{"compound": "ThTe2Cl2", "space_group": "C2/m", "method": "r²SCAN+rVV10", "hyperbolic bandwidth [eV]": 0.53, "average interband contribution to Im(ε) in the 800–2500 nm range": 6.8}